When YPt10Bi in Pmmm, orthorhombic is calculated with DFT-HSE06, the calculated energy band gap is 0.00 eV. When Zr12TiIn3 in P4/mmm, tetragonal is calculated with DFT-r2SCAN (remark: metallic, and in good metals electrons carry most of the heat), the K/μ is 2.00, the longitudinal sound velocity is 4.87 km s⁻¹, the transverse wave speed c_T is 2.67 km s⁻¹, the average speed of sound is 2.98 km s⁻¹, the Debye characteristic temperature is 315 K and the κ_ph,min is 0.72 W/m·K. We ran DFT-r2SCAN on Ta5Sb in Cmmm, orthorhombic and found that its reflectivity (450 nm) is 48 %, its reflectivity (550 nm) is 54 %, its reflectivity (633 nm) is 59 % and its reflectivity (650 nm) is 60 %. We ran r2SCAN+rVV10 on chalcopyrite BeSnP2(112) surface (remark: may be polar) and found that its E_surf is 1.15 J m⁻².